| formula | symmetry | case | method | remark | result | lab value |
|---|---|---|---|---|---|---|
| Ge(100)/Zn₃P₂(001) junction | - | - | r2SCAN+rVV10 | - | work of separation 1.41 J/m²; shortest distance across 2.38 Å; interface dipole 0.67 eV | - |
| orthorhombic perovskite barium hafnium sulfide | - | - | r2SCAN | - | highest phonon frequency 434 cm-1; mean phonon frequency 168 cm-1; Debye temperature of the mean phonon frequency 323 K; widest phonon gap 68 cm-1; zero point energy 31.3 meV/atom; isochoric specific heat at 298 K 0.282 J/(g K) | - |
| Mn7F18 | P-1 | - | r2SCAN+U | - | magnetisation 0.96 T | - |
| orthorhombic K₂PtSe₂ | Immm | +2.25% shear, axes [100] and [010] | r2SCAN | - | mean distance to the nearest neighbour 2.830 Å; shortest distance from K to its first shell of neighbours 3.343 Å; longest distance from K to its first shell of neighbours 4.304 Å | - |
| double perovskite La₂MgRhO₆ | - | - | r2SCAN | without LO-TO splitting | highest zone-center phonon 675 cm-1 | - |
| tetragonal Ag₂BeSnSe₄ | I4̄2m | Cr-for-Sn substitution, at the chemical potential limit most favorable to the defect | r2SCAN+rVV10 with HSE06 band edges | further charges may be stable | formation energy with Fermi level at valence band top (charge +2) 1.94 eV; formation energy with Fermi level at valence band top (charge 0) 1.17 eV; formation energy with Fermi level at valence band top (charge -1) 1.81 eV | - |
| monoclinic ScOF | P21/c | - | r2SCAN | - | nearest neighbours (Sc–O) 2.07 Å; nearest neighbours (Sc–F) 2.13 Å | - |
| Na3LaNp2Se6 | C2/m | - | r2SCAN+rVV10 | - | effective density of valence states at 300 K 5.2e+19 per cm³; distance to the next valence band of its spin 0.00 eV; distance to the valence top of the other spin 1.66 eV | - |
| hexagonal ThIrAl (101̄0) | P6̄2m | d_slab = 6.2 Å | r2SCAN | - | surface energy 1.56 J/m2 | - |
| orthorhombic YV₆Ge₆ | Immm | - | r2SCAN | - | reflectance (450 nm) 43 %; reflectance (550 nm) 45 %; reflectance (633 nm) 47 %; reflectance (650 nm) 48 % | - |
| rhombohedral Sc₄Co₂Cu | R3̄m | - | HISS | - | density of states within about 0.2 eV of the Fermi level 0.436 states/eV per atom | - |
| Ti2FeAl | P4/mmm | - | r2SCAN | - | plasma frequency 3.46 eV; rms Fermi velocity 3.25 ×10⁵ m/s; resistivity times mean free path 14.8 ×10⁻¹⁶ Ω m²; lowest plasma frequency 2.56 eV; highest plasma frequency 3.83 eV; resistivity times mean free path along best axis 12.3 ×10⁻¹⁶ Ω m² | - |
| orthorhombic InGa₂N₃ | Pna2₁ | - | HSE06 | - | calculated band gap 2.17 eV | - |
| orthorhombic LaEu₃V₄O₁₆ | C222 | - | r2SCAN | - | energy above hull 4 meV/atom; cohesive energy 6.16 eV/atom; density 5.12 g/cm³ | - |
| tetragonal LaNi₂Si₂ | P4/nmm | - | r2SCAN | - | mean Bader basin volume (La) 19.6 Å³; mean Bader basin volume (Ni) 14.6 Å³; mean Bader basin volume (Si) 15.8 Å³ | - |
| orthorhombic LaY₂TaO₇ | Cmcm | CB electrons | r2SCAN + SOC | - | Seebeck coefficient at 600 K (doping 1e+18 per cm³) -704 μV/K; Seebeck coefficient at 600 K (doping 1e+19 per cm³) -506 μV/K; Seebeck coefficient at 600 K (doping 1e+20 per cm³) -310 μV/K; Seebeck coefficient at 600 K (doping 1e+21 per cm³) -121 μV/K | - |
| tetragonal Sr₈Mg | I4/mmm | - | r2SCAN | - | resistivity times mean free path along worst axis 33.8 ×10⁻¹⁶ Ω m² | - |
| rhombohedral VBr₃ (vanadium tribromide) | R3̄ | - | optB88-vdW | - | barrier to sliding 1.23 meV/Å²; barrier to sliding, at the harder gap if there are two 1.23 meV/Å² | - |
| tetragonal Nb₂FePtSn₂ | I4̄2d | (100) in-plane biaxial strain of +1.5% | r2SCAN+rVV10 | - | energy relative to the unstrained cell 7.663 meV/atom; mean in-plane stress, positive in tension 4.303 GPa | - |
| monoclinic La₂ZnGe | P2₁/m | - | r2SCAN | - | hydrostatic bulk modulus 54.4 GPa | - |
| Mg₀.₁₂₅Cd₀.₈₇₅GeAs₂ | I4̄2d | substitutionally disordered alloy | r2SCAN+rVV10 | - | volume 24.9 Å³/atom | - |
| monoclinic KAgPu₂Cl₈ | P2/m | - | r2SCAN+rVV10 | - | formation energy -2.10 eV/atom | - |
| tetragonal HfO₂(100) on Sc₂S₃(001) | - | - | r2SCAN+rVV10 with HSE06 band edges | - | valence offset (film less substrate) -1.61 eV; conduction offset (film less substrate) 2.76 eV | - |
| LaMnN2 | Pmmn | - | r2SCAN | - | hole mass (along c) 1.1 m_e; hole mass (along a) 4.6 m_e; hole mass (along b) 6.9 m_e | - |
| Hf2CrIn | P4/mmm | (110) surface, 6.9 Å film | TASK | doubtful | work function 4.08 eV | - |
| orthorhombic In₂Te₃ (indium sesquitelluride) | Imm2 | - | r2SCAN+rVV10 | - | calculated band gap 0.56 eV | In2Te3 (F-43m): band gap 1.2 eV |
| tetragonal IrPdGa₂ | P4/mmm | - | r2SCAN | - | elastic constant (C11) 334 GPa; elastic constant (C12) 94.2 GPa; elastic constant (C13) 159 GPa; elastic constant (C33) 228 GPa; elastic constant (C44) 43.6 GPa; elastic constant (C66) 47.0 GPa | - |
| C18H4F10O6 | Aea2 | - | r2SCAN+rVV10 | - | calculated band gap 4.11 eV | - |
| Zr4RhPt | Cmmm | - | r2SCAN | - | width of hyperbolic range 0.00 eV; mean interband ε2 from 800 to 2500 nm 37 | - |
| tetragonal Ba₃MgIn₂ | P4/mmm | - | r2SCAN | - | reflectance (450 nm) 51 %; reflectance (550 nm) 60 %; reflectance (633 nm) 62 %; reflectance (650 nm) 62 % | - |
| monoclinic BiInS₃ | P2₁/m | hole trapped by its own lattice distortion | r2SCAN+rVV10 | no self-trapped carrier was found | trapping energy 0.00 eV | - |
| SnWMoS6 | Cm | +1% uniaxial strain along [010] | SCAN+rVV10 | - | volume 19.9 Å³/atom | - |